Computed values

formula & space group & theory & result \\
\hline
MgAlCm$_3$S$_7$ & P6$_3$, #173 & r²SCAN & total magnetization 0.00 μB per formula unit \\
BiCmBr$_6$ & C2, #5 & r²SCAN+rVV10 & total magnetization 7 μB per formula unit; saturation magnetic polarisation J$_s$ 0.29 T \\
Li$_3$CmI$_6$ & C2, #5 & r²SCAN+rVV10 & total magnetization 7 μB per formula unit; saturation magnetic polarisation J$_s$ 0.24 T \\
CeCm$_2$O$_6$ & P-3m1, #164 & r²SCAN & total magnetization 12 μB per formula unit; saturation magnetic polarisation J$_s$ 1.17 T; DOS spin polarization at E$_F$ 100 % \\